Simulation summary

1. monoclinic lithium molybdate(IV) (Li2MoO3) [C2/m, #12]: r²SCAN+U unit cell volume (24 atoms) 223.7 Å³
2. In [Cmce]: revPBE unit cell volume 249.6 Å³, number of atoms in the cell 8